Formula & Symmetry & System & Functional & Remark & Result & experiment \\
\hline
FeVB & Pmma & - & r²SCAN & - & formation energy relative to the convex hull 115 meV per atom; energy of cohesion 5.67 eV/atom; total DOS at the Fermi energy 0.55 per eV per atom; bare electronic specific heat coefficient γ 3.90 mJ/(mol K²); density ρ 6.86 g/cm3 & - \\
LiI & Fm-3m & - & r2SCAN+rVV10 & - & CV at 50 K 22.8 J/(mol K); CV at 100 K 37.2 J/(mol K); CV at 200 K 45.8 J/(mol K); CV at 298 K 48.0 J/(mol K); CV at 600 K 49.4 J/(mol K); CV at 1000 K 49.8 J/(mol K) & heat capacity 51 J/(mol K) (298 K) \\
FeGa2Al6 & - & (10-10) film, about 12 Å thick (on the ordered crystal's own axes), with Zr for the outermost Al & PBEsol+DMFT & - & γel 28.332 mJ/(mol K²) & - \\
AgCo4 & I4/m & +1.5% biaxial strain in the (001) plane & PBEsol+DMFT & - & γel 102.35 mJ/(mol K²) & - \\
Mo3W & P2/m & - & r²SCAN & - & lattice vibrational entropy at 50 K 5.6 J/(mol K); lattice vibrational entropy at 100 K 30.4 J/(mol K); lattice vibrational entropy at 200 K 80.8 J/(mol K); lattice vibrational entropy at 298 K 116.8 J/(mol K); lattice vibrational entropy at 600 K 183.6 J/(mol K); lattice vibrational entropy at 1000 K 234.0 J/(mol K) & - \\
Pt3NiTe8 & C2/m & - & r2SCAN+rVV10 & - & formation energy relative to the convex hull 5 meV per atom; energy of cohesion 3.99 eV/atom; total DOS at the Fermi energy 0.36 per eV per atom; bare electronic specific heat coefficient γ 10.2 mJ/(mol K²); density ρ 9.45 g/cm3; formation energy E_f calculated with spin–orbit coupling (SOC) -0.356 eV/atom & - \\
EuAgK2Cl6 & R-3m & - & r2SCAN+rVV10 & - & formation energy relative to the convex hull 83 meV per atom; energy of cohesion 3.50 eV/atom; total DOS at the Fermi energy 0.34 per eV per atom; bare electronic specific heat coefficient γ 7.9 mJ/(mol K²); density ρ 3.06 g/cm3 & - \\
Co2ZrAs2 & P-3m1 & - & PBEsol+DMFT & - & γel 17.520 mJ/(mol K²) & - \\
TiZr3In3S8 & R-3m & - & r²SCAN & - & formation energy relative to the convex hull 64 meV per atom; energy of cohesion 4.84 eV/atom; total DOS at the Fermi energy 0.47 per eV per atom; bare electronic specific heat coefficient γ 16.5 mJ/(mol K²); density ρ 4.39 g/cm3 & - \\
NdAuAs2 & Pnma & - & r²SCAN & 4f levels left out & formation energy relative to the convex hull 42 meV per atom; total DOS at the Fermi energy 0.11 per eV per atom; bare electronic specific heat coefficient γ 1.08 mJ/(mol K²); density ρ 9.29 g/cm3; formation energy E_f calculated with spin–orbit coupling (SOC) -0.866 eV/atom & - \\
Zn-doped Ni3Sn4 (Zn on 2/9 Ni sites) & - & - & r²SCAN & - & volume change relative to the constituent elements -10.0 %; energy of formation ΔEf -0.176 eV/atom; energy relative to competing phases 0.023 eV/atom & - \\
Al2Co2AuFeTi2 & P-4m2 & (001) biaxial strain, ε = +1.5% & PBEsol+DMFT & - & γel 29.720 mJ/(mol K²) & - \\
ZnPt9Ta2 & P4/mmm & - & r²SCAN & - & formation energy relative to the convex hull 16 meV per atom; energy of cohesion 6.38 eV/atom; total DOS at the Fermi energy 0.09 per eV per atom; bare electronic specific heat coefficient γ 2.5 mJ/(mol K²); density ρ 19.64 g/cm3; formation energy E_f calculated with spin–orbit coupling (SOC) -0.647 eV/atom & - \\
NbHfC2 & R-3m & - & r²SCAN & - & formation energy relative to the convex hull 0.0 meV per atom; energy of cohesion 7.89 eV/atom; total DOS at the Fermi energy 0.31 per eV per atom; bare electronic specific heat coefficient γ 2.92 mJ/(mol K²); density ρ 10.38 g/cm3; formation energy E_f calculated with spin–orbit coupling (SOC) -0.880 eV/atom & - \\
VLaSb3 & Pbcm & - & r2SCAN+rVV10 & - & formation energy relative to the convex hull 0.0 meV per atom; energy of cohesion 4.25 eV/atom; total DOS at the Fermi energy 0.40 per eV per atom; bare electronic specific heat coefficient γ 4.70 mJ/(mol K²); density ρ 7.13 g/cm3; formation energy E_f calculated with spin–orbit coupling (SOC) -0.742 eV/atom & - \\
MgCu2O4 & I41/a & - & r²SCAN & - & CV at 50 K 12.6 J/(mol K); CV at 100 K 46.2 J/(mol K); CV at 200 K 98.7 J/(mol K); CV at 298 K 128.8 J/(mol K); CV at 600 K 160.3 J/(mol K); CV at 1000 K 169.4 J/(mol K) & - \\
LaRu2Al2B & P4/mmm & - & PBEsol+DMFT & - & γel 6.276 mJ/(mol K²) & - \\
TiVZn & P21/m & - & r²SCAN & - & formation energy relative to the convex hull 44 meV per atom; energy of cohesion 3.74 eV/atom; total DOS at the Fermi energy 0.45 per eV per atom; bare electronic specific heat coefficient γ 3.18 mJ/(mol K²); density ρ 6.07 g/cm3 & - \\
CdMgO2 & R-3m & - & r²SCAN & - & lattice vibrational entropy at 50 K 4.4 J/(mol K); lattice vibrational entropy at 100 K 18.8 J/(mol K); lattice vibrational entropy at 200 K 54.0 J/(mol K); lattice vibrational entropy at 298 K 84.4 J/(mol K); lattice vibrational entropy at 600 K 147.2 J/(mol K); lattice vibrational entropy at 1000 K 196.4 J/(mol K) & - \\
Tl-2212 (Tl2Cu2CaBa2O8) & - & at p = 12 GPa & PBEsol+DMFT & - & γel 4.30 mJ/(mol K²) & - \\
Y5Co2Ag & I4/mcm & - & r²SCAN & - & formation energy relative to the convex hull 43 meV per atom; energy of cohesion 4.21 eV/atom; total DOS at the Fermi energy 0.75 per eV per atom; bare electronic specific heat coefficient γ 14.08 mJ/(mol K²); density ρ 5.79 g/cm3 & - \\
ScTa4Fe5 & P4/mmm & - & PBEsol+DMFT & - & γel 57.84 mJ/(mol K²) & - \\
CoPd2Re & I4/mmm & - & PBEsol+DMFT & - & γel 9.184 mJ/(mol K²) & - \\
Co3NiO8 & R-3m & sheet, 2 layers & PBEsol+DMFT & - & γel 56.69 mJ/(mol K²) & - \\